Computed values

Q: What does PBE give for monoclinic NbTaTiN3 (C2)?
A: The volume of the unit cell is 124.8 Å³, the number of atoms in the cell is 12 and the volume per atom is 10.40 Å³.

Task: estimate the r²SCAN result for Cs4Cd2PbSn (Amm2).
Answer: volume of the unit cell 758.6 Å³ and number of formula units Z 2

Task: estimate the PBEsol result for orthorhombic TaW3Si8 (Immm).
Answer: volume of the unit cell (24 atoms) 326.9 Å³

Task: estimate the r²SCAN+rVV10 result for C8H17NO8 (P-1).
Answer: volume of the unit cell 544.7 Å³ and number of formula units Z 2